* Ca2Cu in Pnma: r²SCAN ⟨q_Bader⟩(Ca) 1.19 e, ⟨q_Bader⟩(Cu) -2.38 e
* Pd3CuZn2 in P4/mmm: r²SCAN ⟨q_Bader⟩(Pd) -0.40 e, ⟨q_Bader⟩(Cu) 0.22 e, ⟨q_Bader⟩(Zn) 0.49 e
* MnNpSn2S5 in Cmc2_1: r²SCAN+rVV10 avg. Bader vol. (Mn) 13.5 Å^3, avg. Bader vol. (Np) 19.1 Å^3, avg. Bader vol. (Sn) 24.5 Å^3, avg. Bader vol. (S) 27.8 Å^3
* Hf2NbAl in Cmcm: rev-vdW-DF2 (remark: doubtful: it includes the strain energy of another functional's geometry) ΔEf -0.22 eV per atom
* V3Cr2Ga2 in C2/m: r²SCAN normalized volume derivative of the magnetic moment, (V/M)(dM/dV) 3.45, bulk modulus 112 GPa
* CaBi6V4O20 in P-1, N on O's site, site 2i at 0.06 0.81 0.42, in the growth that favours it most: r²SCAN with HSE06 band edges ΔHf (EF = E_VBM + Eg/2) 2.73 eV
* YAP (yttrium orthoaluminate), V_{Y} center: HSE06 zero-phonon line (ZPL) for electron capture at q = -2 5.93 eV, reorganisation energy λ for electron capture by a centre of charge -2 1.31 eV, mean phonon energy of the q → q − 1 electron-capture transition with q = -2 67 meV, Huang–Rhys factor S (lower bound, electron capture, q = -2) 19.6, configuration-coordinate crossing-point barrier for electron capture by the -2 charge state 4.06 eV, PL peak position for radiative electron capture by the -2 charge state 4.62 eV
* ZrS3 in Cmcm, holes: HSE06+SOC maximum PF/τ at 300 K 11 ×10¹⁰ W/(m K² s), maximum PF/τ at 600 K 32 ×10¹⁰ W/(m K² s), maximum PF/τ at 900 K 48 ×10¹⁰ W/(m K² s)
* Fr2LiTlBr6 in Fm-3m: r²SCAN+rVV10 avg. Bader vol. (Fr) 41.8 Å^3, avg. Bader vol. (Li) 4.0 Å^3, avg. Bader vol. (Tl) 19.1 Å^3, avg. Bader vol. (Br) 37.4 Å^3
* Bi3Sb5Te3Se9 in P2_1/m: r²SCAN+rVV10 average volume per atom 30.1 Å3/atom
* yttrium(III) nitrate in P2_1/c: diffusion Monte Carlo on cohesion (with LDA's fixed nodes) diffusion Monte Carlo cohesive energy 4.14 eV per atom
* CoMoO3(SeO3)·H2O in P-1: r²SCAN+U bulk modulus B 60 GPa
* tetragonal dysprosium niobate, Zr_{Dy} center: r²SCAN with HSE06 band edges (remark: further charges may be stable) non-4f unpaired-electron count for net charge +1 0.00, non-4f unpaired-electron count for net charge 0 1
* VFe5 in P4/mmm: r²SCAN imaginary part of the dielectric constant due to interband transitions at 0.5 eV 82, imaginary part of the dielectric constant due to interband transitions at 0.75 eV 48, imaginary part of the dielectric constant due to interband transitions at 1 eV 40, imaginary part of the dielectric constant due to interband transitions at 1.25 eV 32, imaginary part of the dielectric constant due to interband transitions at 1.5 eV 27, imaginary part of the dielectric constant due to interband transitions at 2 eV 23
* Mo(110) on top of lithium niobate-structured LiTaO3(10−10): r²SCAN+rVV10 (remark: this method failed a lab check: a work of adhesion's change between two substrates) work of separation 1.79 J/m2, Wad (capped at 2γ_metal) 1.79 J/m2, wetting angle 118 degrees
* Sr2BiVO6 in Cmc2_1: r²SCAN number of electrons in occupied 6s states per Bi atom 1.7, occupied Bi 6s band center relative to the valence band maximum -8.04 eV, number of electrons in occupied 6p states per Bi atom 1.4, occupied Bi 6p band center relative to the valence band maximum -3.01 eV, number of electrons in occupied 3d states per V atom 3.0, occupied V 3d band center relative to the valence band maximum -3.65 eV
* LiLaYAuO6 in P2_1: r²SCAN bulk modulus B 119 GPa
* Mg4ZrTa3N8 in R-3m: r²SCAN zirconium 4d density of states at the Fermi energy per eV per zirconium atom 0.38, tantalum 5d density of states at the Fermi energy per eV per tantalum atom 0.68, nitrogen 2p density of states at the Fermi energy per eV per nitrogen atom 0.12
* cubic Laves phase LuCo2: r²SCAN total magnetic moment per atom 0.73 Bohr magnetons per atom
* ordered Hf1.5Ti0.5CSi in P3m1: PET-OMat-S (machine-learned potential) wavenumber of the lowest-lying optical phonon at the Brillouin zone centre (negative if imaginary) 66.55 cm⁻¹
* ordered Hf0.5Zr0.5N in P4/mmm: HSE06 computed band-gap energy 0.00 eV
* CoAg in R-3m, antiferromagnetic order between adjacent (11-20) planes: LDA total magnetic moment per atom 0.00 Bohr magnetons per atom
* Ni2PtCu in I-4m2: r²SCAN+SOC spin-only saturation magnetization μ₀M_s 0.44 T
* Y7Zn2H10 in I4/mmm: PBEsol average volume per atom 13.6 Å3/atom